Q: What does r²SCAN+U give for Fe<sub>2</sub>Mn<sub>3</sub>O<sub>24</sub>P<sub>6</sub>V (P1)?
A: The elastic constant C<sub>44</sub> is 59.0 GPa, the elastic constant C<sub>55</sub> is 53.1 GPa, the elastic constant C<sub>66</sub> is 49.8 GPa, the elastic constant C<sub>14</sub> is 0.5 GPa, the elastic constant C<sub>15</sub> is 7.3 GPa and the elastic constant C<sub>16</sub> is -1.2 GPa.

Q: What does r2SCAN give for CaGd4O7 (P-1)?
A: The elastic constant C<sub>44</sub> is 59.6 GPa, the elastic constant C<sub>55</sub> is 31.3 GPa, the elastic constant C<sub>66</sub> is 58.1 GPa, the elastic constant C<sub>14</sub> is 10.2 GPa, the elastic constant C<sub>15</sub> is -0.9 GPa and the elastic constant C<sub>16</sub> is -0.1 GPa.

Task: estimate the r2SCAN result for Ga<sub>2</sub>Zr<sub>3</sub> (P4/mbm).
Answer: elastic constant C<sub>11</sub> 216 GPa, elastic constant C<sub>12</sub> 61.4 GPa, elastic constant C<sub>13</sub> 85.3 GPa, elastic constant C<sub>33</sub> 155 GPa, elastic constant C<sub>44</sub> 90.1 GPa and elastic constant C<sub>66</sub> 73.4 GPa

Task: estimate the r²SCAN+rVV10 result for Bi<sub>2</sub>PtY<sub>5</sub> (Pnma).
Answer: elastic constant C<sub>44</sub> 52.2 GPa, elastic constant C<sub>55</sub> 28.4 GPa and elastic constant C<sub>66</sub> 42.2 GPa

Q: What does r2SCAN give for CuGeInS<sub>4</sub> (I-4)?
A: The elastic constant C<sub>16</sub> is -1.5 GPa.

Task: estimate the r2SCAN result for Co<sub>3</sub>Gd<sub>2</sub>Zn<sub>14</sub> (R-3m).
Answer: elastic constant C<sub>11</sub> 184 GPa, elastic constant C<sub>12</sub> 70.1 GPa, elastic constant C<sub>13</sub> 52.8 GPa, elastic constant C<sub>33</sub> 194 GPa, elastic constant C<sub>44</sub> 48.5 GPa and elastic constant C<sub>14</sub> 5.0 GPa

Q: What does r2SCAN give for YFe4Si (Cmmm)?
A: The elastic constant C<sub>11</sub> is 226 GPa, the elastic constant C<sub>12</sub> is 56.1 GPa, the elastic constant C<sub>13</sub> is 91.3 GPa, the elastic constant C<sub>22</sub> is 230 GPa, the elastic constant C<sub>23</sub> is 75.8 GPa and the elastic constant C<sub>33</sub> is 260 GPa.

Q: What does r²SCAN+rVV10 give for CsScP2S7 (C2)?
A: The elastic constant C<sub>44</sub> is 4.2 GPa, the elastic constant C<sub>55</sub> is 9.4 GPa, the elastic constant C<sub>66</sub> is 15.6 GPa, the elastic constant C<sub>15</sub> is 1.6 GPa, the elastic constant C<sub>25</sub> is -3.6 GPa and the elastic constant C<sub>35</sub> is 1.4 GPa.

Q: What does r2SCAN give for As<sub>4</sub>BeGe<sub>2</sub>Zn (I-42m)?
A: The elastic constant C<sub>11</sub> is 123 GPa, the elastic constant C<sub>12</sub> is 48.2 GPa, the elastic constant C<sub>13</sub> is 50.1 GPa, the elastic constant C<sub>33</sub> is 120 GPa, the elastic constant C<sub>44</sub> is 63.3 GPa and the elastic constant C<sub>66</sub> is 64.0 GPa.

Task: estimate the r2SCAN result for O<sub>4</sub>PbRb<sub>4</sub> (P-1).
Answer: elastic constant C<sub>11</sub> 55.2 GPa, elastic constant C<sub>12</sub> 23.0 GPa, elastic constant C<sub>13</sub> 23.3 GPa, elastic constant C<sub>22</sub> 49.9 GPa, elastic constant C<sub>23</sub> 27.3 GPa and elastic constant C<sub>33</sub> 42.4 GPa

Q: What does r²SCAN+rVV10 give for Ba<sub>2</sub>InLuSe<sub>5</sub> (Cmc2<sub>1</sub>)?
A: The elastic constant C<sub>11</sub> is 90.5 GPa, the elastic constant C<sub>12</sub> is 23.0 GPa, the elastic constant C<sub>13</sub> is 32.2 GPa, the elastic constant C<sub>22</sub> is 56.2 GPa, the elastic constant C<sub>23</sub> is 28.4 GPa and the elastic constant C<sub>33</sub> is 63.3 GPa.

Q: What does r²SCAN+rVV10 give for CrMo<sub>2</sub>S<sub>2</sub>Se<sub>4</sub> (Pc)?
A: The elastic constant C<sub>44</sub> is 67.7 GPa, the elastic constant C<sub>55</sub> is 16.1 GPa, the elastic constant C<sub>66</sub> is 15.0 GPa, the elastic constant C<sub>15</sub> is -0.6 GPa, the elastic constant C<sub>25</sub> is -0.8 GPa and the elastic constant C<sub>35</sub> is -13.2 GPa.

Task: estimate the r2SCAN result for ScHfRh (P4/nmm).
Answer: elastic constant C<sub>11</sub> 176 GPa, elastic constant C<sub>12</sub> 104 GPa, elastic constant C<sub>13</sub> 87.9 GPa, elastic constant C<sub>33</sub> 153 GPa, elastic constant C<sub>44</sub> 58.0 GPa and elastic constant C<sub>66</sub> 57.3 GPa

Task: estimate the r2SCAN result for Fe<sub>5</sub>Rh<sub>6</sub>Zn (Immm).
Answer: elastic constant C<sub>44</sub> 123 GPa, elastic constant C<sub>55</sub> 75.6 GPa and elastic constant C<sub>66</sub> 112 GPa

Task: estimate the r2SCAN result for Fe<sub>4</sub>Ga<sub>3</sub>Ti (Pmmm).
Answer: elastic constant C<sub>11</sub> 170 GPa, elastic constant C<sub>12</sub> 95.1 GPa, elastic constant C<sub>13</sub> 96.7 GPa, elastic constant C<sub>22</sub> 169 GPa, elastic constant C<sub>23</sub> 136 GPa and elastic constant C<sub>33</sub> 166 GPa

Task: estimate the r2SCAN result for Al<sub>2</sub>CaO<sub>10</sub>Si<sub>3</sub> (Cc).
Answer: elastic constant C<sub>46</sub> 13.3 GPa

Q: What does r2SCAN give for In<sub>5</sub>La<sub>6</sub>Sb (Immm)?
A: The elastic constant C<sub>44</sub> is 31.5 GPa, the elastic constant C<sub>55</sub> is 16.7 GPa and the elastic constant C<sub>66</sub> is 34.9 GPa.

Task: estimate the r²SCAN+U result for C<sub>6</sub>FeKLi<sub>3</sub>O<sub>12</sub> (C2/c).
Answer: elastic constant C<sub>46</sub> 0.4 GPa

Task: estimate the r²SCAN+U result for clinopyroxene Ge<sub>2</sub>MnO<sub>6</sub>Sr.
Answer: elastic constant C<sub>44</sub> 49.4 GPa, elastic constant C<sub>55</sub> 44.8 GPa, elastic constant C<sub>66</sub> 57.2 GPa, elastic constant C<sub>15</sub> 10.3 GPa, elastic constant C<sub>25</sub> 5.5 GPa and elastic constant C<sub>35</sub> 10.9 GPa

Q: What does r2SCAN give for CoInSe<sub>3</sub>Ti (P2<sub>1</sub>/m)?
A: The elastic constant C<sub>46</sub> is 3.9 GPa.

Q: What does r2SCAN give for Ga<sub>2</sub>Ho<sub>3</sub>Ni<sub>6</sub> (Im-3m)?
A: The elastic constant C<sub>11</sub> is 172 GPa, the elastic constant C<sub>12</sub> is 85.0 GPa and the elastic constant C<sub>44</sub> is 72.6 GPa.

Q: What does r2SCAN give for AlMg<sub>2</sub>O<sub>6</sub>Sb (R3)?
A: The elastic constant C<sub>15</sub> is 14.4 GPa.

Q: What does r2SCAN give for Ni<sub>2</sub>SZr<sub>4</sub> (C2/m)?
A: The elastic constant C<sub>44</sub> is 40.3 GPa, the elastic constant C<sub>55</sub> is 61.7 GPa, the elastic constant C<sub>66</sub> is 76.5 GPa, the elastic constant C<sub>15</sub> is -3.2 GPa, the elastic constant C<sub>25</sub> is 11.7 GPa and the elastic constant C<sub>35</sub> is 0.7 GPa.

Task: estimate the r2SCAN result for CS<sub>3</sub>Sc<sub>8</sub>Se<sub>3</sub> (R-3m).
Answer: elastic constant C<sub>11</sub> 166 GPa, elastic constant C<sub>12</sub> 42.7 GPa, elastic constant C<sub>13</sub> 53.0 GPa, elastic constant C<sub>33</sub> 151 GPa, elastic constant C<sub>44</sub> 68.4 GPa and elastic constant C<sub>14</sub> -17.4 GPa